| compound | symmetry | system | theory | shear modulus [GPa] | Young's modulus [GPa] |
|---|---|---|---|---|---|
| YScSe2 | R-3m | no spin | r2SCAN | 39 | 101 |
| silver indium ditelluride (AgInTe2) | P-4m2, #115 | - | r2SCAN+rVV10 | 13.4 | 36.7 |
| LuAg4 | I4/m, #87 | - | r2SCAN | 34 | 91 |
| VIrPt2 | Cmcm, #63 | - | r2SCAN | 105.2 | 281 |